{"formula": "2H-MoS₂", "sg": "#194", "case": "Ta–Se defect pair (Ta_{Mo}–Se_{S})", "xc": "DFT-r2SCAN", "ΔE relative to the closest pair (lowest found, q = -1, d = 3.98 Å) [eV]": -0.06, "ΔE relative to the closest pair (lowest found, q = -1, d = 4.61 Å) [eV]": -0.08, "ΔE relative to the closest pair (lowest found, q = -1, d = 5.08 Å) [eV]": -0.05}
{"formula": "4H-SiC", "case": "O–Al defect pair (O_{C}–Al_{Si})", "xc": "DFT-r2SCAN", "ΔE relative to the closest pair (lowest found, q = +1, d = 3.61 Å) [eV]": 1.01}
{"formula": "cubic Y2O3", "sg": "Ia-3", "case": "F on O's site next to Hf on Y's site", "xc": "DFT-r2SCAN", "ΔE relative to the closest pair (lowest found, q = +2, d = 4.0 Å) [eV]": -0.15, "ΔE relative to the closest pair (lowest found, q = +2, d = 4.22 Å) [eV]": -0.16, "ΔE relative to the closest pair (lowest found, q = +2, d = 4.47 Å) [eV]": -0.19, "ΔE relative to the closest pair (lowest found, q = +2, d = 4.49 Å) [eV]": -0.18, "ΔE relative to the closest pair (lowest found, q = +2, d = 4.5 Å) [eV]": -0.16, "ΔE relative to the closest pair (lowest found, q = +2, d = 4.51 Å) [eV]": -0.16}
{"formula": "CaF2", "sg": "Fm-3m", "case": "O on F's site next to Y on Ca's site", "xc": "DFT-r2SCAN", "ΔE relative to the closest pair (lowest found, q = 0, d = 4.51 Å) [eV]": 0.64}